When LaHfRh₂ in Cmcm is calculated with r2SCAN meta-GGA, the states at the Fermi level is 0.58 per eV per atom.
When ScPdPtSn in F4̄3m is calculated with r2SCAN meta-GGA, the states at the Fermi level is 0.41 per eV per atom.
When MgNbGe in P4/nmm is calculated with r2SCAN meta-GGA, the states at the Fermi level is 0.37 per eV per atom.
When Ni₃Ge₄ in C2/m is calculated with r2SCAN meta-GGA, the states at the Fermi level is 0.41 per eV per atom.
When Y₂ZnSe in R3̄m is calculated with r2SCAN meta-GGA, the states at the Fermi level is 0.51 per eV per atom.
We ran r2SCAN meta-GGA on La₃Cu₂S₆ in I4/mmm and found that its states at the Fermi level is 0.094 per eV per atom.
When Zr₃Ru₂Cu in P4/mmm is calculated with r2SCAN meta-GGA, the states at the Fermi level is 0.55 per eV per atom.
When La₂Mn₂Ge₂N in C2/m is calculated with r2SCAN meta-GGA, the states at the Fermi level is 0.23 per eV per atom.
We ran r2SCAN meta-GGA on Ti2Ni2Sn in P4/mbm and found that its states at the Fermi level is 0.55 per eV per atom.
When Sc₂VC₂ in C2/c is calculated with r2SCAN meta-GGA, the states at the Fermi level is 0.44 per eV per atom.
When ScCr₄Al₈ in I4/mmm is calculated with r2SCAN meta-GGA, the states at the Fermi level is 0.32 per eV per atom.
When Mg₆PtSn₂ in Immm is calculated with r2SCAN meta-GGA, the states at the Fermi level is 0.42 per eV per atom.
We ran r2SCAN meta-GGA on LaPdCuGa₂ in I4̄m2 and found that its states at the Fermi level is 0.85 per eV per atom.
We ran r2SCAN meta-GGA on Y₂IrAuC in P4/mmm and found that its states at the Fermi level is 0.30 per eV per atom.
When Mg8In in I4/mmm is calculated with r2SCAN meta-GGA, the states at the Fermi level is 0.36 per eV per atom.
We ran r2SCAN meta-GGA on Mg₂Ir₃Sn in P3̄m1 and found that its states at the Fermi level is 0.19 per eV per atom.
When Pd₄Cu₄Au₃ in Immm is calculated with r2SCAN meta-GGA, the states at the Fermi level is 0.28 per eV per atom.
When U₂FeAl₂₀ in I4̄2m is calculated with r2SCAN meta-GGA, the states at the Fermi level is 0.45 per eV per atom.
We ran r2SCAN meta-GGA on BaAuSn in Imm2 and found that its states at the Fermi level is 0.27 per eV per atom.
When Ca3Pt7Si4 in C2/m is calculated with r2SCAN meta-GGA, the states at the Fermi level is 0.35 per eV per atom.
We ran r2SCAN meta-GGA on Pd₅AlSn in P4/mmm and found that its states at the Fermi level is 0.30 per eV per atom.
We ran r2SCAN meta-GGA on Sc₄GaTeSe₂ in P2/m and found that its states at the Fermi level is 0.43 per eV per atom.
We ran r2SCAN meta-GGA on Ba2Pd3Cu in R-3m and found that its states at the Fermi level is 0.50 per eV per atom.
When Cs₂ScTe₃O₁₂ in R3̄m is calculated with r2SCAN meta-GGA, the states at the Fermi level is 0.32 per eV per atom.